DFT results

crystal; symmetry; case; theory; remark; result
Y2Te5; Cmcm; -; DFT (r2SCAN); -; "shear modulus μ 20.2 GPa; E 52 GPa"
YAuPb; F-43m; -; DFT (r2SCAN); -; "lightness (L*) 80; color coordinate a* -1; b* coordinate in CIELAB colour space 4; chroma in the CIE L*a*b* colour space 4"
Zr2Cu7; C2/m; -; r²SCAN, for the best-conducting or the mean polarisation; above a zero of ε1 at 3.39 eV that is too damped to count; lowest plasmon energy for the most conductive or the average polarisation 13.87 eV
BiSb3O9; P2_1/m; Si-on-Sb substitution (Si_Sb), site 4f at 0.47 0.01 0.7; hybrid DFT (HSE06); -; "transition level ε(1-/0) measured from the VBM 0.89 eV; transition level ε(1-/0) measured down from the CBM 2.80 eV"
Cs2Er2NpSe6; C2/m; -; r²SCAN+rVV10; -; E_form -1.93 eV per atom
MgMoO4; C2/c; -; r²SCAN+rVV10; -; "elastic stiffness C11 228 GPa; elastic stiffness C12 34.9 GPa; elastic stiffness C13 84.6 GPa; elastic stiffness C22 43.7 GPa; elastic stiffness C23 19.0 GPa; elastic stiffness C33 223 GPa"
CsPuTe2; R-3m; -; r²SCAN+rVV10 shifted to the HSE06 gap; -; "calculated onset energy in excess of the band gap Eg 0.76 eV; E_onset (direct absorption, α = 10/μm) 2.42 eV; absorption coefficient at 589 nm from direct transitions 1.0 per μm; photovoltaic efficiency limit of a 0.5 μm film from direct optical transitions 12.0 %"
Nb2Mn; Cmmm; double counting: fixed, bands: r2scan, kelvin: 600; r²SCAN+DMFT at 600 K with a fixed double counting; -; spectral weight on magnetic ions normalised to the total at the poorer edge of the DMFT energy gap, assigned 0 if there is no gap or a broad band sets it 0.00 %